{"formula": "MgIn2Ga6", "sg": "P6/mmm, #191", "xc": "DFT-r2SCAN", "hull distance [meV atom⁻¹]": 136, "cohesive energy of the solid [eV atom⁻¹]": 2.53, "DOS at EF [per eV per atom]": 0.46, "unenhanced Sommerfeld coefficient γ [mJ/(mol K²)]": 9.72, "calculated density [g cm⁻³]": 6.04}
{"formula": "PdPtZn2", "sg": "P4/mmm, #123", "xc": "DFT-r2SCAN", "hull distance [meV atom⁻¹]": 7, "cohesive energy of the solid [eV atom⁻¹]": 3.80, "DOS at EF [per eV per atom]": 0.21, "unenhanced Sommerfeld coefficient γ [mJ/(mol K²)]": 1.96, "calculated density [g cm⁻³]": 12.79, "heat of formation with spin-orbit effects included [eV atom⁻¹]": -0.600}
{"formula": "RhIr4", "sg": "I4/m, #87", "xc": "DFT-r2SCAN", "hull distance [meV atom⁻¹]": 2, "cohesive energy of the solid [eV atom⁻¹]": 6.80, "DOS at EF [per eV per atom]": 0.99, "unenhanced Sommerfeld coefficient γ [mJ/(mol K²)]": 11.65, "calculated density [g cm⁻³]": 20.54, "heat of formation with spin-orbit effects included [eV atom⁻¹]": -0.027}
{"formula": "BaRh12B6", "sg": "R-3m", "xc": "DFT-r2SCAN", "hull distance [meV atom⁻¹]": 0.0, "cohesive energy of the solid [eV atom⁻¹]": 5.88, "DOS at EF [per eV per atom]": 0.78, "unenhanced Sommerfeld coefficient γ [mJ/(mol K²)]": 35.1, "calculated density [g cm⁻³]": 9.80}
{"formula": "ErPdGe", "sg": "Imm2", "xc": "DFT-r2SCAN", "hull distance [meV atom⁻¹]": 0.0, "DOS at EF [per eV per atom]": 0.35, "unenhanced Sommerfeld coefficient γ [mJ/(mol K²)]": 2.46, "calculated density [g cm⁻³]": 10.14}
{"formula": "Sr3Cu4As4", "sg": "P-3m1, #164", "xc": "DFT-r2SCAN", "hull distance [meV atom⁻¹]": 46, "cohesive energy of the solid [eV atom⁻¹]": 3.70, "DOS at EF [per eV per atom]": 0.42, "unenhanced Sommerfeld coefficient γ [mJ/(mol K²)]": 10.8, "calculated density [g cm⁻³]": 5.72}
{"formula": "Cu3Ni4ZrO12", "sg": "Im-3, #204", "xc": "r2SCAN+U", "hull distance [meV atom⁻¹]": 93, "DOS at EF [per eV per atom]": 0.17, "unenhanced Sommerfeld coefficient γ [mJ/(mol K²)]": 8.2, "calculated density [g cm⁻³]": 6.41}
{"formula": "La2ZrIr3Ge4", "sg": "P-4m2, #115", "xc": "DFT-r2SCAN", "hull distance [meV atom⁻¹]": 82, "cohesive energy of the solid [eV atom⁻¹]": 5.90, "DOS at EF [per eV per atom]": 0.58, "unenhanced Sommerfeld coefficient γ [mJ/(mol K²)]": 13.7, "calculated density [g cm⁻³]": 10.34, "heat of formation with spin-orbit effects included [eV atom⁻¹]": -0.850}
{"formula": "WFe4Ir", "sg": "F-43m, #216", "xc": "DFT-r2SCAN", "hull distance [meV atom⁻¹]": 149, "cohesive energy of the solid [eV atom⁻¹]": 5.59, "DOS at EF [per eV per atom]": 0.64, "unenhanced Sommerfeld coefficient γ [mJ/(mol K²)]": 9.06, "calculated density [g cm⁻³]": 13.32, "heat of formation with spin-orbit effects included [eV atom⁻¹]": 0.033}
{"formula": "Fe3Ni3Al2", "sg": "Pmmm, #47", "xc": "DFT-r2SCAN", "hull distance [meV atom⁻¹]": 75, "cohesive energy of the solid [eV atom⁻¹]": 4.69, "DOS at EF [per eV per atom]": 0.66, "unenhanced Sommerfeld coefficient γ [mJ/(mol K²)]": 12.56, "calculated density [g cm⁻³]": 7.05}
{"formula": "Ca3ZrTa3N8", "sg": "R-3m, #166", "xc": "DFT-r2SCAN", "hull distance [meV atom⁻¹]": 64, "cohesive energy of the solid [eV atom⁻¹]": 6.39, "DOS at EF [per eV per atom]": 0.15, "unenhanced Sommerfeld coefficient γ [mJ/(mol K²)]": 5.2, "calculated density [g cm⁻³]": 7.43, "heat of formation with spin-orbit effects included [eV atom⁻¹]": -1.445}
{"formula": "CaPd2Ga", "sg": "P63/mmc", "xc": "DFT-r2SCAN", "hull distance [meV atom⁻¹]": 53, "cohesive energy of the solid [eV atom⁻¹]": 4.04, "DOS at EF [per eV per atom]": 0.39, "unenhanced Sommerfeld coefficient γ [mJ/(mol K²)]": 3.68, "calculated density [g cm⁻³]": 6.94}
{"formula": "AgInAlSe4", "sg": "I-4, #82", "xc": "r2SCAN+rVV10", "hull distance [meV atom⁻¹]": 104, "cohesive energy of the solid [eV atom⁻¹]": 3.45, "DOS at EF [per eV per atom]": 0.89, "unenhanced Sommerfeld coefficient γ [mJ/(mol K²)]": 14.70, "calculated density [g cm⁻³]": 5.14}
{"formula": "Zr2Al3Si2", "sg": "C2/m, #12", "xc": "DFT-r2SCAN", "hull distance [meV atom⁻¹]": 43, "cohesive energy of the solid [eV atom⁻¹]": 5.04, "DOS at EF [per eV per atom]": 0.36, "unenhanced Sommerfeld coefficient γ [mJ/(mol K²)]": 6.02, "calculated density [g cm⁻³]": 4.54}
{"formula": "LaIrZn", "sg": "Pnma, #62", "xc": "DFT-r2SCAN", "hull distance [meV atom⁻¹]": 8, "cohesive energy of the solid [eV atom⁻¹]": 4.85, "DOS at EF [per eV per atom]": 0.46, "unenhanced Sommerfeld coefficient γ [mJ/(mol K²)]": 3.27, "calculated density [g cm⁻³]": 10.61, "heat of formation with spin-orbit effects included [eV atom⁻¹]": -0.650}
{"formula": "PrSi2", "sg": "I41/amd", "experimental value": "density = 5.46 g/cm³ (tetragonal, 298 K)", "xc": "DFT-r2SCAN", "hull distance [meV atom⁻¹]": 10, "DOS at EF [per eV per atom]": 0.46, "unenhanced Sommerfeld coefficient γ [mJ/(mol K²)]": 3.24, "calculated density [g cm⁻³]": 5.15}
{"formula": "ZrNi6Si4", "sg": "P-6m2, #187", "xc": "DFT-r2SCAN", "hull distance [meV atom⁻¹]": 1, "cohesive energy of the solid [eV atom⁻¹]": 5.42, "DOS at EF [per eV per atom]": 0.70, "unenhanced Sommerfeld coefficient γ [mJ/(mol K²)]": 18.3, "calculated density [g cm⁻³]": 6.97}
{"formula": "KYbSe2", "sg": "R-3m, #166", "xc": "r2SCAN+rVV10", "hull distance [meV atom⁻¹]": 0.0, "cohesive energy of the solid [eV atom⁻¹]": 3.97, "DOS at EF [per eV per atom]": 0.76, "unenhanced Sommerfeld coefficient γ [mJ/(mol K²)]": 7.20, "calculated density [g cm⁻³]": 5.48, "heat of formation with spin-orbit effects included [eV atom⁻¹]": -1.848}
{"formula": "Ca2Rh3Ir", "sg": "R-3m, #166", "xc": "DFT-r2SCAN", "hull distance [meV atom⁻¹]": 7, "cohesive energy of the solid [eV atom⁻¹]": 5.07, "DOS at EF [per eV per atom]": 0.78, "unenhanced Sommerfeld coefficient γ [mJ/(mol K²)]": 10.98, "calculated density [g cm⁻³]": 9.11, "heat of formation with spin-orbit effects included [eV atom⁻¹]": -0.473}
{"formula": "LiZn13", "sg": "Fm-3c, #226", "xc": "DFT-r2SCAN", "hull distance [meV atom⁻¹]": 0.0, "cohesive energy of the solid [eV atom⁻¹]": 1.55, "DOS at EF [per eV per atom]": 0.10, "unenhanced Sommerfeld coefficient γ [mJ/(mol K²)]": 3.4, "calculated density [g cm⁻³]": 6.54}
{"formula": "Pd8Cu2Ga", "sg": "C2/m, #12", "xc": "DFT-r2SCAN", "hull distance [meV atom⁻¹]": 25, "cohesive energy of the solid [eV atom⁻¹]": 4.17, "DOS at EF [per eV per atom]": 0.85, "unenhanced Sommerfeld coefficient γ [mJ/(mol K²)]": 22.0, "calculated density [g cm⁻³]": 11.11}
{"formula": "La6IrPd3", "sg": "P21/c, #14", "xc": "DFT-r2SCAN", "hull distance [meV atom⁻¹]": 53, "cohesive energy of the solid [eV atom⁻¹]": 4.97, "DOS at EF [per eV per atom]": 0.85, "unenhanced Sommerfeld coefficient γ [mJ/(mol K²)]": 20.1, "calculated density [g cm⁻³]": 7.36, "heat of formation with spin-orbit effects included [eV atom⁻¹]": -0.660}
{"formula": "Na3Cr2PaS6", "sg": "C2/m, #12", "xc": "DFT-r2SCAN", "hull distance [meV atom⁻¹]": 28, "cohesive energy of the solid [eV atom⁻¹]": 4.28, "DOS at EF [per eV per atom]": 0.24, "unenhanced Sommerfeld coefficient γ [mJ/(mol K²)]": 6.8, "calculated density [g cm⁻³]": 4.11, "heat of formation with spin-orbit effects included [eV atom⁻¹]": -1.428}
{"formula": "CaLaMgIn", "sg": "F-43m, #216", "xc": "DFT-r2SCAN", "hull distance [meV atom⁻¹]": 35, "cohesive energy of the solid [eV atom⁻¹]": 2.95, "DOS at EF [per eV per atom]": 0.41, "unenhanced Sommerfeld coefficient γ [mJ/(mol K²)]": 3.84, "calculated density [g cm⁻³]": 4.39}